1. Gd2AlSiI2 [P3m1]: HSE06 computed E_gap 0.0 eV
2. Ba2ErInS5 [Cmc21]: HSE06 (remark: 4f levels left out) computed E_gap 2.8 eV